1. CoTa2O6 (P4_2/mnm): revPBE+D3 (remark: D3 may have made this false) lattice constant a 4.783 Å, lattice constant c 9.157 Å; vs experimental value: a = 4.73, c = 9.16 Å (trirutile)